First-principles data

Cu2Si7O15 in P21
functional: HSEsol
unit cell volume: 609.6 Å³
number of atoms in the cell: 48